Calculated properties

La3Ag2Sn (Cmmm); r2SCAN meta-GGA; DOS at EF: 0.82 per eV per atom
delafossite CuScO2 (R-3m); r²SCAN shifted to the HSE06 gap; RI at 589 nm (polarization ⊥ c): 2.36; refractive index along the c axis at 589 nm: 2.16
Cu2HgSiS4 (Pmn21), Tl substituting for Hg, 1 in 4; HSE06 hybrid DFT (remark: doubtful: a hybrid seldom loses a moment, so this one has probably kept a false state from its start); computed largest energy gap near the Fermi level: 1.172 eV; computed E_LUMO − E_HOMO: 0.000 eV; net spin magnetic moment per cell: 0.000 Bohr magnetons; maximum local spin moment: 0.000 Bohr magnetons
tetragonal IrNiSi2Y (I-4m2); r2SCAN meta-GGA; Ni spin moment magnitude (with SOC): 0.40 Bohr magnetons
minyulite (KAl2(PO4)2(OH)·4H2O), (0 1 0) slab, terminated by O over H, O (out of OH), H (out of OH) and O, from the bulk band edges; r²SCAN+rVV10; surface ionization energy: 7.33 eV
ZnCoP2O7 (P21/c), at 300 K; r²SCAN+U; percentage ratio of third-order to harmonic forces under classical thermal sampling: 13; percentage contribution of four-phonon processes to the scattering of heat-carrying phonons: 10; percentage contribution of tunneling to thermal conductivity: 18
cubic BN (F-43m), ε_[001] = +3.6%, uniaxial; PBEsol+D3; wavenumber of the lowest-lying optical phonon at the Brillouin zone centre (negative if imaginary): 1040 1/cm
cubic CaO6RaSeSr (F-43m); r2SCAN meta-GGA; EFG Vzz (Ra): 0.00 ×10²¹ V/m²; EFG Vzz (Sr): 0.00 ×10²¹ V/m²; EFG Vzz (Ca): 0.00 ×10²¹ V/m²; EFG Vzz (Se): 0.00 ×10²¹ V/m²; EFG Vzz (O): 14.3 ×10²¹ V/m²; oxygen electric field gradient (EFG) asymmetry parameter: 0.17
triclinic CaFeO14P4V (P1); r²SCAN+U shifted to the HSE06 gap; computed offset of the absorption onset above the band gap: 0.02 eV; direct absorption edge (α = 10 μm⁻¹): 4.34 eV; direct-transition absorption coefficient α(589 nm): 0.00 per μm; maximum theoretical PV efficiency for a 0.5-micrometer-thick absorber (direct absorption only): 7.7 %
triclinic Ag2O7S2 (1 0 0) surface (P-1), terminated by O over O, O and 2 Ag, from the bulk band edges; HSE06 hybrid DFT; surface ionization energy: 7.93 eV
monoclinic CuGe2Zr2 (C2/m); r2SCAN meta-GGA; interband ε2 at 0.5 eV: 40; interband ε2 at 0.75 eV: 27; interband ε2 at 1 eV: 27; interband ε2 at 1.25 eV: 26; interband ε2 at 1.5 eV: 23; interband ε2 at 2 eV: 20
Zr2PdMn3Al2 (P3m1), +1.6% biaxial strain in the (10-10) plane, other dimensions held; PBEsol+DMFT; maximum long-time d-shell magnetic moment in the paramagnetic phase: 2.988 Bohr magnetons; largest instantaneous d-electron local moment: 3.267 Bohr magnetons